DFT results

4Hc-TaSe2 (No. 186) by r2SCAN+D3(BJ) → unit cell volume 264.8 Å³, number of formula units Z 4
marcasite-type RuAs2 (No. 58) by BEEF-vdW → cell volume V (Z = 2) 104.5 Å³
CuPdO2 (Pmna) by r2SCAN+U → unit-cell volume 186.6 Å³, number of atoms in the cell 16
γ-Co2SiO4 by DFT-PBEsol → volume of the conventional unit cell 523.0 Å³, number of atoms in the cell 56, volume per atom 9.339 Å³
OsHCl6 (P-1) by r2SCAN+rVV10 → volume of the conventional unit cell 177.7 Å³, number of formula units Z 1
Al4P2AsSb (No. 25) by DFT-PBEsol → cell volume 183.9 Å³, number of formula units Z 1
SrBaNb2O6 (No. 123) by SevenNet-l3i5 (machine-learned potential) → unit cell volume 140.2 Å³, number of formula units Z 1
TlVN2 (No. 227) by DFT-PBEsol → unit-cell volume 549.3 Å³, number of formula units Z 8
PbBr2 (No. 64) by rev-vdW-DF2 → unit cell volume (Z = 4) 434.6 Å³, volume per atom 36.22 Å³
Sc3PtZn3Si2 (No. 189) by BEEF-vdW → volume of the unit cell 154.8 Å³, number of formula units Z 1
YRh (No. 63) by DFT (r2SCAN) → cell volume (8 atoms) 168.4 Å³
Ti2AlC MAX phase (No. 194) by MACE-MPA-0 (machine-learned potential) → unit cell volume 110.8 Å³, number of atoms in the cell 8
AuAlSe2 (No. 122) by DFT (LDA) → cell volume V (Z = 4) 373.0 Å³
Fe7Pb (I4/mmm) by DFT (r2SCAN) → unit-cell volume 211.3 Å³, number of formula units Z 2, volume per atom 13.21 Å³
A15 Mo3Ga (No. 223) by DFT (r2SCAN) → cell volume V (Z = 2) 120.8 Å³
TlAlPAs (No. 156) by PET-OMAD-S (machine-learned potential) → cell volume (Z = 1) 99.29 Å³, volume per atom 24.82 Å³
SrAuNiSn2 (No. 129) by DFT-PBE → unit cell volume (10 atoms) 230.4 Å³
Ba2SrMn2O8 (No. 166) by MACE-MPA-0 (machine-learned potential) → cell volume (hexagonal axes, Z = 3) 606.7 Å³
La2Au3Ge (No. 69) by DFT (r2SCAN) → unit cell volume 1158 Å³, number of atoms in the cell 48, volume per atom 24.12 Å³
Hf2MnGa2 (C2/m) by DFT (r2SCAN) → unit cell volume 352.6 Å³, number of formula units Z 4
KTaF6 (No. 166) by DFT (r2SCAN) → cell volume (hexagonal axes) 372.6 Å³, number of atoms in the cell 24
LuMn4Al8 (I4/mmm) by DFT-PBE → unit cell volume 373.5 Å³, number of formula units Z 2
PtSe (No. 160) by HISS → cell volume V (hexagonal axes) 337.5 Å³, number of formula units Z 9
CdBeSSe (No. 156) by MACE-MPA-0 (machine-learned potential) → cell volume V (4 atoms) 85.87 Å³, volume per atom 21.47 Å³
ThU3Al8 (No. 160) by DFT (r2SCAN) → unit cell volume (hexagonal axes) 726.8 Å³, number of formula units Z 3, volume per atom 20.19 Å³
SbOCl (No. 129) by r2SCAN+D4 → unit-cell volume 107.0 Å³, number of atoms in the cell 6
Mn6Ni16As7 (No. 225) by DFT (r2SCAN) → unit cell volume 1429 Å³, number of atoms in the cell 116
WO2 (No. 63) by DFT-PBE → unit cell volume (Z = 4) 118.2 Å³
Ba2SrTaO6 (No. 12) by DFT-PBEsol → unit-cell volume (20 atoms) 320.4 Å³
Ti12Sn3O30(NO2) (No. 5) by r2SCANh → volume of the unit cell 1021 Å³, number of atoms in the cell 96
PtIrCu2Al2 (No. 42) by optB88-vdW → cell volume V (Z = 4) 361.5 Å³
Sc3Ta3Ru8Sn2 (Pm-3m) by r2SCAN+rVV10 → volume of the unit cell (16 atoms) 252.3 Å³, volume per atom 15.77 Å³